DFT results

| formula | symmetry | theory | remark | result |
|---|---|---|---|---|
| ReTcCl₈ | Pc | r2SCAN+rVV10 | - | total spin moment per formula unit 4.0 μB |
| Rh₂Ge | Pnma | r2SCANh | - | total magnetic moment per formula unit 0.44 μB |
| hafnium tungstate (HfW₂O₈) | Cmmm | r2SCAN+rVV10 | the magnetic order is undecided | magnetic moment per formula unit 0.50 μB |
| CsMnH3 | R-3m | r2SCAN+rVV10 | - | magnetic moment per formula unit 3.82 μB |
| AgZn₂GaS₄ | I4̄2m | DFT-r2SCAN | - | total spin moment per formula unit 0.00 μB |
| NaCaPd₂Si | C2 | DFT (LDA) | - | total spin moment 0.00 μB/formula unit |
| Mg₄ZnO₅ | R3̄m | DFT-HSE06 | - | total spin moment 0.00 μB/formula unit |
| ScTaC₂ | R3̄m | DFT-r2SCAN | - | net magnetic moment 0.00 μB per formula unit |
| Dy₂CuO₄ | Cmce | DFT-r2SCAN | 4f moments left out | total magnetic moment 0.00 μB/formula unit |
| scandium oxyfluoride (ScOF) | R3̄m | DFT-r2SCAN | - | total spin moment 0.00 μB per formula unit |
| gamma′-tetranickel nitride | - | DFT-PBEsol | - | total spin moment 1.37 μB/formula unit |
| Cd3AsI3 | Cmc21 | DFT-PBE | - | magnetic moment 0.00 μB/formula unit |
| Ca₇La₂TbYO₉ | Cmmm | r2SCAN0 | 4f moments left out | net magnetic moment 1.15 μB per formula unit |
| CsGa₂RuO₆ | Cmcm | r2SCAN+rVV10 | - | net magnetic moment 0.00 μB per formula unit |
| TaPtTe₃ | P2₁/m | r2SCAN+rVV10 | - | magnetic moment per formula unit 0.00 μB |
| Zr(SeO4)2 | Pnma | DFT-r2SCAN | - | magnetic moment 0.00 μB per formula unit |
| Co₁₆Si₇BP₈ | P1 | DFT-r2SCAN | - | magnetic moment 0.00 μB per formula unit |
| MnCo3 | C2/m | DFT-PBEsol | another spin order may be lower | magnetic moment 5.69 μB per formula unit |
| Li2Be2O3 | Pnnm | DFT-r2SCAN | - | magnetic moment 0.00 μB/formula unit |
| CoIr | C2/m | DFT-r2SCAN | - | total spin moment per formula unit 2.5 μB |
| TlOsO₃ | R3̄ | DFT-r2SCAN | - | total spin moment 3.0 μB per formula unit |
| SrMnRhP2 | I-4m2 | DFT-r2SCAN | - | net moment m per formula unit 0.00 μ_B |
| Ni4Al3Si5 | P-43m | DFT-r2SCAN | - | net moment per formula unit 0.00 μB |
| Zr₇Pt₃ | P6₃mc | DFT-r2SCAN | - | total magnetic moment 0.00 μB per formula unit |
| Ra₂BiCoO₆ | Cm | r2SCAN+U | the magnetic order is undecided | magnetic moment 0.00 μB/formula unit |
| Sc₂TiAl₃ | P6₃/mmc | DFT-r2SCAN | - | net moment 0.00 μB/formula unit |
| Nb2NiSn2 | Cmce | DFT-PBE | - | total magnetic moment per formula unit 0.00 μB |
| TiFeCoSi | F-43m | DFT-r2SCAN | - | magnetic moment 0.00 μB per formula unit |
| Zn₈Ge₈Sb₁₅Te | C2 | HSEsol | - | total spin moment 0.00 μB per formula unit |
| calcium silicon nitride (CaSiN₂) | I4̄2d | DFT-r2SCAN | - | total spin moment 0.00 μB/formula unit |
| Ca2Ir5Ga2 | R-3m | DFT-r2SCAN | - | total spin moment per formula unit 0.00 μB |
| Cu₃Te₂S | Amm2 | DFT-PBEsol | - | total magnetic moment 0.00 μB/formula unit |